Simulation summary

Compound	Space group	Case	Method	Result	observed
NiAg3Cu4	P2/m	-	SevenNet-0 (machine-learned potential)	bulk modulus B 113 GPa	-
CuCoO(AsO$_4$)	P$\bar{1}$	-	r2SCAN+U+rVV10	net magnetic moment μ 0.25 μB/atom	-
La2CoInBi	P4/mmm	-	r2SCAN+rVV10	elastic stiffness constant C$_{11}$ 82.1 GPa; elastic stiffness constant C$_{12}$ 54.6 GPa; elastic stiffness constant C$_{13}$ 36.3 GPa; elastic stiffness constant C$_{33}$ 173 GPa; elastic stiffness constant C$_{44}$ 35.6 GPa; elastic stiffness constant C$_{66}$ 30.0 GPa	-
Ba3CdPtO6	R-3c	-	r2SCAN shifted to the HSE06 gap	direct-transition absorption onset at α = 1 × 10⁴ cm⁻¹ 4.10 eV; calculated excess of the optical onset over the energy gap 0.32 eV; direct-transition absorption onset at α = 10 × 10⁴ cm⁻¹ 5.11 eV; α$_{direct}$ at λ = 589 nm 0.00 per μm; ideal PCE at 0.5 μm absorber thickness (direct transitions only) 0.0 %	-
Nb$_3$SiC(1 5 0) surface	Cmcm	-	r2SCAN+rVV10	surface energy per unit area 2.67 J/m^2	-
FeCo$_2$B	Pnma	+1% biaxial strain in the (100) plane, other dimensions held	r²SCAN	density of states N(E) averaged over approximately E$_F$ ± 0.4 eV 0.678 states/eV per atom; spin polarisation near the Fermi level -59.35 %; maximum local spin moment 2.783 μ_B	-
VPdIr$_2$Pt$_2$	C2/m	1 + 1 superlattice	r²SCAN	E$_f$ -0.16 eV per atom	-
C5H6N2O4	P-1	at 1.5 GPa	PBEsol+D3(BJ)	calculated direct band gap 3.102 eV	-
CeIn$_3$	Pm$\bar{3}$m	-	r2SCAN+D4	E$_f$ -0.54 eV per atom	formation enthalpy = -47.88 kcal/mol, or -0.5191 eV/atom (AuCu3 type, 298 K, DTA)
elemental fluorine	P6$_3$/m	-	r2SCAN+D3(BJ)	softest optical mode frequency at q = 0 (negative if unstable) -58.91 1/cm	-
Y$_5$BiTe$_4$	I4/mmm	-	r2SCAN+rVV10	dip position in the reflection spectrum 530 nm; reflectance at the dip minimum 19 %	-
NaLi2BP2O8	P-1	-	r²SCAN	low-frequency dielectric constant 5.9	-